DFT results

At the DFT-r2SCAN level, AlIrRuTi (F-43m) (at 600 K) shows a median MFP of heat-carrying phonons of 30 nm, a v_median of heat-carrying phonons of 3.1 km/s and a median heat-carrier lifetime of 10 ps.

According to DFT-r2SCAN, C on O's site next to interstitial Na in α-quartz SiO2 (P3221) (remark: C_O–Na_i(+2) may not be converged; C_O–Na_i(+1) is lower with its parts further apart) has an ε(+1/+2) − E_v of 0.50 eV.

At the DFT-PBEsol level, AlHg4 (Immm) shows a lowest optical phonon frequency at Γ (imaginary shown as negative) of 12.70 1/cm.

At the DFT-r2SCAN level, cubic rubidium hexafluorotitanate (110) (terminated by 2 F, with Rb2TiF2 beneath, from the bulk band edges) shows a surface ionization energy of 9.21 eV.